Calculated properties

1. Ca2ZrTiN4 (P2/m), (31-1) surface, ending in Ca2ZrTiN4 over Ca2ZrTiN4, from the bulk band edges: r2SCAN meta-GGA E_vac − E_CBM 2.41 eV
2. RbAg3Te2 (111) surface (C2/m), terminated by Ag over Te, from the bulk band edges: r2SCAN+rVV10 E_vac − E_CBM 3.68 eV
3. Cu2HgSiSe3S (010) surface (Cm), terminated by Cu over Se, from the bulk band edges: r2SCAN meta-GGA E_vac − E_CBM 5.03 eV
4. CdAl4O7 (C2/c), (110) surface, ending in O over Al, from the bulk band edges: HSE06 hybrid DFT E_vac − E_CBM 2.85 eV
5. K2SbF5 (001) surface (Cmcm), terminated by 2 F over K2SbF, from the bulk band edges: r2SCAN meta-GGA E_vac − E_CBM 1.47 eV
6. LiAgSO4 (100) surface (I-4), d_slab = 7.6 Å: WC E_vac − E_CBM 3.64 eV
7. Ca3MnFe2O8 (P21), (100) surface, ending in half a plane of O over O, from the bulk band edges: r2SCAN+U E_vac − E_CBM 4.08 eV
8. Ba3Er2Cu2PtO10 (001) surface (C2/m), terminated by half a layer of O over BaO, from the bulk band edges: HSE06 hybrid DFT (remark: 4f levels left out) E_vac − E_CBM 2.62 eV